Formula & Symmetry & Functional & Minimum optical phonon frequency ω_min at the Γ point (imaginary modes negative) [cm-1] \\
\hline
MnNi5 & Cmmm & MEAM (force field) & 181.3 \\